Sr3Pt2Sn3 in C2/m
functional: DFT (r2SCAN)
ε$_2$ at 3 eV excluding the intraband (Drude) term: 6.8
ε$_2$ at 5 eV excluding the intraband (Drude) term: 6.4

NaCdGe in Imm2
functional: DFT (r2SCAN)
ε$_2$ at 3 eV excluding the intraband (Drude) term: 23
ε$_2$ at 5 eV excluding the intraband (Drude) term: 4.8

cubic CoPtZnAl intermetallic in F$\bar{4}$3m, no. 216
functional: DFT (r2SCAN)
ε$_2$ at 0.5 eV excluding the intraband (Drude) term: 40
ε$_2$ at 0.75 eV excluding the intraband (Drude) term: 42
ε$_2$ at 1 eV excluding the intraband (Drude) term: 37
ε$_2$ at 1.25 eV excluding the intraband (Drude) term: 28
ε$_2$ at 1.5 eV excluding the intraband (Drude) term: 27
ε$_2$ at 2 eV excluding the intraband (Drude) term: 25

monoclinic Sr$_2$InSn intermetallic in P2$_1$/m, no. 11
functional: DFT (r2SCAN)
ε$_2$ at 0.5 eV excluding the intraband (Drude) term: 3.1
ε$_2$ at 0.75 eV excluding the intraband (Drude) term: 5.6
ε$_2$ at 1 eV excluding the intraband (Drude) term: 7.6
ε$_2$ at 1.25 eV excluding the intraband (Drude) term: 14
ε$_2$ at 1.5 eV excluding the intraband (Drude) term: 13
ε$_2$ at 2 eV excluding the intraband (Drude) term: 18

rhombohedral Hf$_2$CBi$_2$ in R$\bar{3}$m, no. 166
functional: r2SCAN+rVV10
ε$_2$ at 0.5 eV excluding the intraband (Drude) term: 22
ε$_2$ at 0.75 eV excluding the intraband (Drude) term: 17
ε$_2$ at 1 eV excluding the intraband (Drude) term: 18
ε$_2$ at 1.25 eV excluding the intraband (Drude) term: 14
ε$_2$ at 1.5 eV excluding the intraband (Drude) term: 16
ε$_2$ at 2 eV excluding the intraband (Drude) term: 20

tetragonal Mg$_2$WPt$_9$ intermetallic in P4/mmm, no. 123
functional: DFT (r2SCAN)
ε$_2$ at 0.5 eV excluding the intraband (Drude) term: 54
ε$_2$ at 0.75 eV excluding the intraband (Drude) term: 55
ε$_2$ at 1 eV excluding the intraband (Drude) term: 51
ε$_2$ at 1.25 eV excluding the intraband (Drude) term: 37
ε$_2$ at 1.5 eV excluding the intraband (Drude) term: 44
ε$_2$ at 2 eV excluding the intraband (Drude) term: 42

orthorhombic CaAg$_7$Zn$_5$ intermetallic in Imm2, no. 44
functional: DFT (r2SCAN)
ε$_2$ at 0.5 eV excluding the intraband (Drude) term: 113
ε$_2$ at 0.75 eV excluding the intraband (Drude) term: 61
ε$_2$ at 1 eV excluding the intraband (Drude) term: 38
ε$_2$ at 1.25 eV excluding the intraband (Drude) term: 35
ε$_2$ at 1.5 eV excluding the intraband (Drude) term: 24
ε$_2$ at 2 eV excluding the intraband (Drude) term: 11

monoclinic Ca$_3$Zn$_2$Sn$_7$ intermetallic in P2/m, no. 10
functional: DFT (r2SCAN)
ε$_2$ at 3 eV excluding the intraband (Drude) term: 15
ε$_2$ at 5 eV excluding the intraband (Drude) term: 5.1

orthorhombic lanthanum carbide La$_4$C$_5$ in Pbam, no. 55
functional: DFT (r2SCAN)
ε$_2$ at 0.5 eV excluding the intraband (Drude) term: 29
ε$_2$ at 0.75 eV excluding the intraband (Drude) term: 27
ε$_2$ at 1 eV excluding the intraband (Drude) term: 16
ε$_2$ at 1.25 eV excluding the intraband (Drude) term: 11
ε$_2$ at 1.5 eV excluding the intraband (Drude) term: 10
ε$_2$ at 2 eV excluding the intraband (Drude) term: 8.3

Pd2ZrIn in Fm-3m
functional: DFT (r2SCAN)
ε$_2$ at 3 eV excluding the intraband (Drude) term: 11
ε$_2$ at 5 eV excluding the intraband (Drude) term: 11

tetragonal Sr$_2$Au$_4$Ge$_3$As in P$\bar{4}$m2, no. 115
functional: DFT (r2SCAN)
ε$_2$ at 3 eV excluding the intraband (Drude) term: 10
ε$_2$ at 5 eV excluding the intraband (Drude) term: 6.8

tetragonal MgTi$_2$Mo intermetallic in P4/mmm, no. 123
functional: DFT (r2SCAN)
ε$_2$ at 3 eV excluding the intraband (Drude) term: 23
ε$_2$ at 5 eV excluding the intraband (Drude) term: 7.9

tetragonal Mn$_3$FeCo$_4$ intermetallic in P4/mmm, no. 123
functional: DFT (r2SCAN)
ε$_2$ at 0.5 eV excluding the intraband (Drude) term: 76
ε$_2$ at 0.75 eV excluding the intraband (Drude) term: 36
ε$_2$ at 1 eV excluding the intraband (Drude) term: 22
ε$_2$ at 1.25 eV excluding the intraband (Drude) term: 20
ε$_2$ at 1.5 eV excluding the intraband (Drude) term: 20
ε$_2$ at 2 eV excluding the intraband (Drude) term: 22

ZrTi2Ni9 in R-3m
functional: DFT (r2SCAN)
ε$_2$ at 3 eV excluding the intraband (Drude) term: 19
ε$_2$ at 5 eV excluding the intraband (Drude) term: 8.1

monoclinic yttrium nickel indium germanide Y$_4$Ni$_2$InGe$_4$ in C2/m, no. 12
functional: DFT (r2SCAN)
ε$_2$ at 3 eV excluding the intraband (Drude) term: 15
ε$_2$ at 5 eV excluding the intraband (Drude) term: 8.6

cubic Ni$_3$Ir intermetallic in Pm$\bar{3}$m, no. 221
functional: DFT (r2SCAN)
ε$_2$ at 3 eV excluding the intraband (Drude) term: 13
ε$_2$ at 5 eV excluding the intraband (Drude) term: 4.7

FeNi5Al4 in P4/mmm
functional: DFT (r2SCAN)
ε$_2$ at 3 eV excluding the intraband (Drude) term: 13
ε$_2$ at 5 eV excluding the intraband (Drude) term: 8.5

Zr4CuAg in P4/mmm
functional: DFT (r2SCAN)
ε$_2$ at 3 eV excluding the intraband (Drude) term: 13
ε$_2$ at 5 eV excluding the intraband (Drude) term: 7.9

orthorhombic Ca$_3$Pt$_2$Ga$_9$ intermetallic in Immm, no. 71
functional: DFT (r2SCAN)
ε$_2$ at 0.5 eV excluding the intraband (Drude) term: 41
ε$_2$ at 0.75 eV excluding the intraband (Drude) term: 55
ε$_2$ at 1 eV excluding the intraband (Drude) term: 42
ε$_2$ at 1.25 eV excluding the intraband (Drude) term: 36
ε$_2$ at 1.5 eV excluding the intraband (Drude) term: 33
ε$_2$ at 2 eV excluding the intraband (Drude) term: 21

monoclinic PdAg$_4$Sn intermetallic in C2/m, no. 12
functional: DFT (r2SCAN)
ε$_2$ at 0.5 eV excluding the intraband (Drude) term: 70
ε$_2$ at 0.75 eV excluding the intraband (Drude) term: 46
ε$_2$ at 1 eV excluding the intraband (Drude) term: 37
ε$_2$ at 1.25 eV excluding the intraband (Drude) term: 24
ε$_2$ at 1.5 eV excluding the intraband (Drude) term: 15
ε$_2$ at 2 eV excluding the intraband (Drude) term: 9.2

orthorhombic Ti$_2$AuZn intermetallic in Pmmm, no. 47
functional: DFT (r2SCAN)
ε$_2$ at 3 eV excluding the intraband (Drude) term: 12
ε$_2$ at 5 eV excluding the intraband (Drude) term: 7.3

TiGaGe in Cmcm
functional: DFT (r2SCAN)
ε$_2$ at 0.5 eV excluding the intraband (Drude) term: 33
ε$_2$ at 0.75 eV excluding the intraband (Drude) term: 21
ε$_2$ at 1 eV excluding the intraband (Drude) term: 22
ε$_2$ at 1.25 eV excluding the intraband (Drude) term: 21
ε$_2$ at 1.5 eV excluding the intraband (Drude) term: 23
ε$_2$ at 2 eV excluding the intraband (Drude) term: 23

rhombohedral Li$_3$Pd$_2$Ga$_3$ intermetallic in R3m, no. 160
functional: DFT (r2SCAN)
ε$_2$ at 3 eV excluding the intraband (Drude) term: 7.9
ε$_2$ at 5 eV excluding the intraband (Drude) term: 4.5

hexagonal MnPtAl intermetallic in P6$_3$/mmc, no. 194
functional: DFT (r2SCAN)
ε$_2$ at 0.5 eV excluding the intraband (Drude) term: 44
ε$_2$ at 0.75 eV excluding the intraband (Drude) term: 28
ε$_2$ at 1 eV excluding the intraband (Drude) term: 15
ε$_2$ at 1.25 eV excluding the intraband (Drude) term: 15
ε$_2$ at 1.5 eV excluding the intraband (Drude) term: 13
ε$_2$ at 2 eV excluding the intraband (Drude) term: 17